First-principles data

monoclinic Na$_2$UO$_2$Cl$_4$ in C2/m | r²SCAN+rVV10 | unit cell volume (Z = 2): 517.5 Å³